First-principles data

Crystal	Space group	Theory	Remark	Result
Tb2TeO6	P312	r2SCAN meta-GGA	4f moments left out	net moment per formula unit 0.00 μB
Pb2ZnTeO6	Fm-3m	r2SCAN meta-GGA	-	net magnetic moment 0.00 μB/formula unit
Cu2CoAg	Pmmm	DFT (PBE)	doubtful; another spin order may be lower	magnetic moment 1.56 μB per formula unit
CsAgCdS2	Cmme	r²SCAN+rVV10	-	total magnetic moment per formula unit 0.00 μB
Mn2B2Ge	Cmmm	DFT (PBEsol)	another spin order may be lower	net moment per formula unit 1.34 μB
Cu3PSe2S2	P-421m	r2SCAN meta-GGA	-	total magnetic moment 0.00 μB/formula unit
TaCrAlC	P-6m2	r²SCAN+rVV10	another spin order may be lower	net moment per formula unit 1.86 μB
FePd6Sb	P4/mmm	r2SCAN meta-GGA	other calculations of this phase find no net moment	net magnetic moment 4.73 μB per formula unit
GaAl2BO6	Pmn21	r2SCAN meta-GGA	-	magnetic moment per formula unit 0.00 μB
NaInNb(PO4)3	R-3	r2SCAN meta-GGA	-	total magnetization 0.00 μB per formula unit
Mn2CoPd3	Cmmm	r2SCAN meta-GGA	another spin order may be lower	total magnetic moment 11.07 μB per formula unit
Pd2Ga	Pnma	r2SCAN meta-GGA	-	net moment 0.00 μB/formula unit
LiCuO2	P63/m	r²SCAN+U	-	magnetic moment 0.00 μB/formula unit
TlPF6	C2/c	r²SCAN+rVV10	-	total magnetic moment per formula unit 0.00 μB
Ta6Nb4W2Au3	Cmmm	r2SCAN meta-GGA	-	magnetic moment 0.00 μB/formula unit
Ba6N3Br2F	C2/m	r2SCAN meta-GGA	-	total spin moment 0.00 μB per formula unit
wurtzite GeSi	P63mc	r2SCAN meta-GGA	-	total spin moment 0.00 μB/formula unit
TmZnSn2	P4/nmm	DFT (PBEsol)	other calculations of this phase find no net moment	total magnetic moment 1.21 μB per formula unit
Cs2MgBeCl6	Fm-3m	HSE06 hybrid DFT	-	total magnetic moment per formula unit 0.00 μB
Ti2Al2N	P-3m1	r²SCAN+D4	-	total magnetic moment 0.00 μB/formula unit
Li2V4O11	C2/m	r²SCAN+U+rVV10	-	net moment per formula unit 0.00 μB
Ni5O4(AsO4)2	C2	r²SCAN+U	-	magnetic moment 2.00 μB per formula unit
La2Th2Ge3	I213	r2SCAN meta-GGA	-	total spin moment 0.00 μB per formula unit
Ni4Au3	I4/mmm	r2SCAN meta-GGA	other calculations of this phase find no net moment	magnetic moment 2.57 μB/formula unit